Formula	Symmetry	Theory	Result
MoWNb	P3m1	PET-OMat-S (machine-learned potential)	unit cell volume 49.91 Å³; number of formula units Z 1
Yb2OS2	P21/c	DFT-PBEsol	unit cell volume 353.4 Å³; number of atoms in the cell 20
Sr3Al	P4/mmm	DFT (r2SCAN)	unit cell volume (Z = 1) 172.7 Å³
Zn2AgCu3Si2S8	C2	DFT (r2SCAN)	unit cell volume (Z = 2) 594.1 Å³
HfZrO4	P21/m	PET-OMat-S (machine-learned potential)	unit cell volume (12 atoms) 136.8 Å³
WCrN2	P4/mmm	MACE-MPA-0 (machine-learned potential)	unit cell volume 37.39 Å³; number of formula units Z 1
Pb2RbAsBr2	P-6m2	r2SCAN+rVV10	unit cell volume (Z = 1) 197.3 Å³; volume per atom 32.89 Å³
Ni2PtTeO6	R3	DFT-PBE	unit cell volume (hexagonal axes) 346.6 Å³; number of formula units Z 3